Compound	Symmetry	System	Method	Remark	Result
ScMoCr4	#216	-	HISS	-	computed electronic band gap 0.00 eV
MgPdSn2	#11	-	r²SCAN	-	ħω_p (intraband, unscreened) 5.36 eV; smallest principal value of unscreened ħω_p 4.38 eV; lowest plasmon energy 13.47 eV; −ε1/ε2 at 633 nm 0.35; solar energy absorption of an opaque layer 33 %; visible transmittance T_vis at a film thickness of 10 nm 19 %
Bi2Ge3Te6	#166	-	HSE06 + SOC	-	intrinsic charge-carrier density (ni, 300 K) 1.6e+17 cm^-3; intrinsic charge-carrier density (ni, 600 K) 5.2e+18 cm^-3; intrinsic charge-carrier density (ni, 900 K) 2.2e+19 cm^-3
BaNbTeO6	#163	-	r²SCAN	-	wavelength of the reflectance dip 460 nm; R at the reflectance dip 5 %
Lu3Y13O24	#5	-	r²SCAN	signs depend on the cell's orientation	piezoelectric tensor component e14 0.01 C m⁻²; piezoelectric tensor component e16 -0.01 C m⁻²; piezoelectric tensor component e21 0.01 C m⁻²; piezoelectric tensor component e22 0.01 C m⁻²; piezoelectric tensor component e23 0.03 C m⁻²; piezoelectric tensor component e25 0.00 C m⁻²
CaSnV2O8	#12	n-type carriers	HSE06 + SOC	-	maximum power factor per unit relaxation time (PF/τ) at room temperature 17 ×10¹⁰ W/(m K² s); maximum power factor per unit relaxation time (PF/τ) at 600 K 29 ×10¹⁰ W/(m K² s); maximum power factor per unit relaxation time (PF/τ) at 900 K 33 ×10¹⁰ W/(m K² s)
YPd2In	#194	-	r²SCAN	-	formation enthalpy -0.88 eV atom⁻¹
MoRhIr2	Ama2	-	r²SCAN	-	ε1 at 633 nm 11; ε″(633 nm) 48
ZnSnVF6	#163	-	r2SCAN+U	-	V local moment 2.28 μB
IrPtAl2	#166	2:2 superlattice	LDA	-	electronic density of states near the Fermi level (within about 0.4 eV) 0.456 states/eV per atom
FePdSbO6	P-31c	-	r2SCAN+U	-	number of electrons in occupied 3d states per Fe atom 5.6; occupied Fe 3d band centre relative to the VBM -6.30 eV; number of electrons in occupied 4d states per Pd atom 7.8; occupied Pd 4d band centre relative to the VBM -3.94 eV; number of electrons in occupied 5s states per Sb atom 0.7; occupied Sb 5s band centre relative to the VBM -8.17 eV
CsPH	#12	-	PBEsol+D3(BJ)	-	computed electronic band gap 0.62 eV
B4PoO8	#15	-	r²SCAN	-	electron effective mass 2.90 mₑ
AgGeP	#160	-	r²SCAN	-	electron effective mass 0.19 mₑ
ordered NbNiGe0.5Si0.5	#99	-	WC	-	electronic density of states near the Fermi level (within about 0.2 eV) 0.829 states/eV per atom
Mg2InWO6	#1	-	r2SCAN+U and HSE06	-	highest LO frequency of the IR-active modes 809 cm^-1
Sc6BSe5	#12	-	r²SCAN	-	L* value 59; CIE 1976 a* coordinate 6; CIE b* 3; chroma in the CIE L*a*b* colour space 7
arsenene on MoSi2N4	-	-	r2SCAN+rVV10	-	binding energy between the layers 15.19 meV/Å^2; interlayer spacing 3.52 Å; interface dipole Δ 0.166 eV
rhombohedral Al4C3	-	N-on-C substitution (NC), Wyckoff 6c, x = 0, y = 0, z = 0.22, in the chemical potential limit that most favors the defect	r2SCAN with HSE06 band edges	further charges may be stable	charge-state +1 formation energy (EF at the VB maximum) -1.14 eV; charge-state 0 formation energy (EF at the VB maximum) 0.99 eV
La2CoCuN	#123	-	r²SCAN	-	TCW 462 K
RbIrS2	#164	-	LDA	-	computed direct gap Eg,dir 1.333 eV
CaCu2Si	#194	-	r²SCAN	-	formation enthalpy -0.34 eV atom⁻¹
SnZn4Te5	#166	-	r²SCAN	-	electronic density of states near the Fermi level (within about 0.2 eV) 0.139 states/eV per atom
HfMnCoRh	#216	-	r²SCAN	-	lowest optical-branch frequency at the BZ center (negative for an imaginary mode) 172.5 cm^-1
CuAl5	#47	cell parameters taken from AgAl5	LDA	-	electronic density of states near the Fermi level (within about 0.2 eV) 0.355 states/eV per atom
MoNi4	#87	-	r²SCAN	-	number of electrons in occupied 4d states per Mo atom 5.4; DOS-weighted average of E − EF over occupied Mo 4d states -3.36 eV; number of electrons in occupied 3d states per Ni atom 8.8; DOS-weighted average of E − EF over occupied Ni 3d states -2.07 eV
ThAsSe	#129	-	r²SCAN	-	formation enthalpy -1.64 eV atom⁻¹
PaCo2	#164	-	r2SCAN+rVV10	-	theoretical density 11.81 g/cm^3; formation energy with respect to competing phases 247 meV per atom; cohesive energy 5.50 eV atom⁻¹; DOS at the Fermi level 1.16 per eV per atom
CuGaTeSe	#9	Cu-on-Ga antisite defect (CuGa)	r2SCAN+rVV10 with HSE06 band edges	-	charge-state transition level (0/-1) referenced to the VBM 0.08 eV; charge-state transition level (0/-1) under the CBM 1.28 eV; charge-state transition level (-1/-2) referenced to the VBM 0.42 eV; charge-state transition level (-1/-2) under the CBM 0.94 eV
Y2MgSe3	I4/mmm	-	r²SCAN	-	L* value 68; CIE 1976 a* coordinate 0.00; CIE b* 39; chroma in the CIE L*a*b* colour space 39
PtMn	P4/mmm	Ta substituting for Mn, 1 in 16	r²SCAN	-	spin polarization around the Fermi energy -8.33 %; cell spin magnetic moment 4.825 μB; largest local magnetic moment (spin contribution) 4.159 μB
ordered Zn0.5Cd0.5H2F4	#22	-	SevenNet-0+D3(BJ) (machine-learned potential)	-	formation enthalpy -1.86 eV atom⁻¹